Simulation summary

With r²SCAN+rVV10, we obtain for CuSb2F12 (copper(II) hexafluoroantimonate) [P-1] a N_v at 300 K of 1.4e+21 cm^-3 and an energy separation to the next valence band of the same spin of 0.81 eV. Calculations on V2FeK3O8 [P-3m1] with r²SCAN+U yield a N_v at 300 K of 3.1e+20 cm^-3, an energy separation to the next valence band of the same spin of 0.00 eV and an absolute VBM↑–VBM↓ separation of 0.09 eV. With r²SCAN+U+rVV10, we obtain for V(C4O4)(OH)·3H2O [P-1] a N_v at 300 K of 3.3e+20 cm^-3, an energy separation to the next valence band of the same spin of 0.05 eV and an absolute VBM↑–VBM↓ separation of 0.41 eV. With r²SCAN, we obtain for Nb12Li11O36 [P1] a N_v at 300 K of 1.6e+20 cm^-3, an energy separation to the next valence band of the same spin of 0.09 eV and an absolute VBM↑–VBM↓ separation of 0.13 eV. Calculations on TiPuRbBr6 [Cc] with r²SCAN+U+rVV10 yield a N_v at 300 K of 7.1e+20 cm^-3, an energy separation to the next valence band of the same spin of 0.00 eV and an absolute VBM↑–VBM↓ separation of 2.41 eV. Calculations on manganochromite (manganese chromite) with r²SCAN+U yield a N_v at 300 K of 1.2e+20 cm^-3, an energy separation to the next valence band of the same spin of 0.00 eV and an absolute VBM↑–VBM↓ separation of 0.09 eV. With r²SCAN+U, we obtain for Ba2LaMoO6 [P21/c] a N_v at 300 K of 5.7e+20 cm^-3, an energy separation to the next valence band of the same spin of 0.00 eV and an absolute VBM↑–VBM↓ separation of 1.69 eV. With r²SCAN+U, we obtain for La2MnFeO6 [P-1] a N_v at 300 K of 2.5e+20 cm^-3, an energy separation to the next valence band of the same spin of 2.00 eV and an absolute VBM↑–VBM↓ separation of 0.64 eV. Calculations on V10BaO17 [C2/c] with r²SCAN+U yield a N_v at 300 K of 8.9e+20 cm^-3, an energy separation to the next valence band of the same spin of 0.00 eV and an absolute VBM↑–VBM↓ separation of 0.06 eV. With r²SCAN+U, we obtain for NiSr3TlO6 [C2/c] a N_v at 300 K of 2.2e+20 cm^-3, an energy separation to the next valence band of the same spin of 0.00 eV and an absolute VBM↑–VBM↓ separation of 0.48 eV. Calculations on Eu2(C2O4)(HPO3)2·4H2O [P-1] with r²SCAN yield a N_v at 300 K of 3.5e+20 cm^-3, an energy separation to the next valence band of the same spin of 0.01 eV and an absolute VBM↑–VBM↓ separation of 0.14 eV. Calculations on GdRaSi4N7 [P6_3mc] with r²SCAN yield a N_v at 300 K of 1.8e+20 cm^-3, an energy separation to the next valence band of the same spin of 0.30 eV and an absolute VBM↑–VBM↓ separation of 0.08 eV. Calculations on AmFe2RaO5 [P4/nmm] with r²SCAN+U yield a N_v at 300 K of 1.4e+21 cm^-3, an energy separation to the next valence band of the same spin of 0.00 eV and an absolute VBM↑–VBM↓ separation of 0.06 eV. With r²SCAN, we obtain for RhCuCa3O6 [C2/c] a N_v at 300 K of 2e+20 cm^-3, an energy separation to the next valence band of the same spin of 0.00 eV and an absolute VBM↑–VBM↓ separation of 0.14 eV. With r²SCAN, we obtain for TiCr2Li3Se6 [C2/m] a N_v at 300 K of 3.6e+20 cm^-3, an energy separation to the next valence band of the same spin of 0.64 eV and an absolute VBM↑–VBM↓ separation of 0.74 eV. Calculations on MgWF6 [R-3] with r²SCAN+U yield a N_v at 300 K of 1.6e+21 cm^-3 and an energy separation to the next valence band of the same spin of 0.00 eV. With r²SCAN+U, we obtain for MgV4O20P4 [P1] a N_v at 300 K of 5.6e+20 cm^-3, an energy separation to the next valence band of the same spin of 0.42 eV and an absolute VBM↑–VBM↓ separation of 1.46 eV. Calculations on NpBa2S4 [Pbam] with r²SCAN+rVV10 yield a N_v at 300 K of 6.7e+20 cm^-3, an energy separation to the next valence band of the same spin of 0.00 eV and an absolute VBM↑–VBM↓ separation of 0.75 eV. With r²SCAN+rVV10, we obtain for PuTl2Cl6 [C2/m] a N_v at 300 K of 5e+20 cm^-3, an energy separation to the next valence band of the same spin of 0.07 eV and an absolute VBM↑–VBM↓ separation of 0.50 eV. Calculations on Ni3Na2F8 [C2/m] with r²SCAN+U yield a N_v at 300 K of 5.9e+20 cm^-3, an energy separation to the next valence band of the same spin of 0.00 eV and an absolute VBM↑–VBM↓ separation of 0.05 eV. With r²SCAN+U, we obtain for PuNiMgO6 [C2/c] a N_v at 300 K of 2e+20 cm^-3, an energy separation to the next valence band of the same spin of 0.07 eV and an absolute VBM↑–VBM↓ separation of 0.20 eV. Calculations on CrCe6Si2S14 [P1] with r²SCAN yield a N_v at 300 K of 1.6e+20 cm^-3, an energy separation to the next valence band of the same spin of 0.20 eV and an absolute VBM↑–VBM↓ separation of 1.68 eV. Calculations on FeNb3P6O24 [R3] with r²SCAN+U yield a N_v at 300 K of 1.1e+21 cm^-3, an energy separation to the next valence band of the same spin of 0.00 eV and an absolute VBM↑–VBM↓ separation of 0.01 eV. With r²SCAN+U, we obtain for Sc2Mn2O7 [Fd-3m] a N_v at 300 K of 1.3e+20 cm^-3, an energy separation to the next valence band of the same spin of 0.00 eV and an absolute VBM↑–VBM↓ separation of 0.05 eV. With r²SCAN+U, we obtain for Ti4La5O15 [P2_1/c] a N_v at 300 K of 5.4e+19 cm^-3 and an energy separation to the next valence band of the same spin of 0.00 eV. Calculations on MnY2SbO7 [Imma] with r²SCAN+U yield a N_v at 300 K of 1.2e+20 cm^-3, an energy separation to the next valence band of the same spin of 0.31 eV and an absolute VBM↑–VBM↓ separation of 1.77 eV. With r²SCAN+rVV10, we obtain for PuCl2F2 [Cmmm] a N_v at 300 K of 5.8e+20 cm^-3, an energy separation to the next valence band of the same spin of 0.03 eV and an absolute VBM↑–VBM↓ separation of 1.03 eV. With r²SCAN+U, we obtain for MnCmO3 [Pnma] a N_v at 300 K of 1.3e+20 cm^-3, an energy separation to the next valence band of the same spin of 0.49 eV and an absolute VBM↑–VBM↓ separation of 0.75 eV. With r²SCAN, we obtain for Li2IrCl6 (lithium hexachloroiridate(IV)) [Pnnm] a N_v at 300 K of 2.3e+20 cm^-3, an energy separation to the next valence band of the same spin of 0.00 eV and an absolute VBM↑–VBM↓ separation of 0.13 eV. With r²SCAN+U, we obtain for Tl2HgUCl6 [P1] a N_v at 300 K of 7.3e+20 cm^-3, an energy separation to the next valence band of the same spin of 0.01 eV and an absolute VBM↑–VBM↓ separation of 0.37 eV. Calculations on CsCoSe2O8 [P-1] with r²SCAN+U yield a N_v at 300 K of 4.5e+20 cm^-3, an energy separation to the next valence band of the same spin of 0.00 eV and an absolute VBM↑–VBM↓ separation of 0.02 eV. Calculations on ordered K0.5Na0.5NpBr4 [P-1] with r²SCAN+rVV10 yield a N_v at 300 K of 1.8e+20 cm^-3, an energy separation to the next valence band of the same spin of 0.05 eV and an absolute VBM↑–VBM↓ separation of 1.91 eV.